Computed values

## La2Ni7Ga12 [P-6]
DFT-r2SCAN results
unit cell volume: 321.1 Å³
number of formula units Z: 1

## SrPbHf2O6 [P4/mmm]
SevenNet-0 (machine-learned potential) results
unit cell volume: 142.6 Å³
number of atoms in the cell: 10

## L12 trinickel silicide
DFT-PBEsol results
unit cell volume: 41.45 Å³
number of atoms in the cell: 4

## calcium hydride fluoride (CaHF) [P-43m]
DFT-r2SCAN results
unit cell volume: 161.0 Å³
number of atoms in the cell: 12
volume per atom: 13.42 Å³

## Ta2WSnSe8 [P3m1]
r2SCAN+rVV10 results
unit cell volume (Z = 1): 272.3 Å³

## Au2Cu2SnBi [Fmm2]
DFT-r2SCAN results
unit cell volume: 460.6 Å³
number of atoms in the cell: 24

## Sr2CoO3Cl [I4mm]
DFT-HSE06 results
unit cell volume: 238.4 Å³
number of formula units Z: 2

## W5Mo3 [P2]
SevenNet-0 (machine-learned potential) results
unit cell volume: 129.2 Å³
number of atoms in the cell: 8
volume per atom: 16.15 Å³

## InAsS4 [I-4]
PET-OMat-S (machine-learned potential) results
unit cell volume (Z = 2): 336.9 Å³

## ScTiN [Pnma]
DFT-PBEsol results
unit cell volume: 167.3 Å³
number of formula units Z: 4
volume per atom: 13.94 Å³

## beryllium hexaaluminate (BeAl6O10) [P21/c]
HSEsol results
unit cell volume (136 atoms): 1155 Å³

## InGaBSb3 [Cm]
MACE-MPA-0 (machine-learned potential) results
unit cell volume: 654.5 Å³
number of formula units Z: 4
volume per atom: 27.27 Å³

## W2IrPt [P4/mmm]
DFT-r2SCAN results
unit cell volume (Z = 1): 60.18 Å³

## CdAlSbSe [R3m]
PET-OMAD-S (machine-learned potential) results
unit cell volume (hexagonal axes, 12 atoms): 341.9 Å³

## orthorhombic thallium bromide
vdW-DF-cx results
unit cell volume (8 atoms): 259.5 Å³

## Ir2RhPt [I-4m2]
DFT-PBEsol results
unit cell volume (Z = 2): 113.0 Å³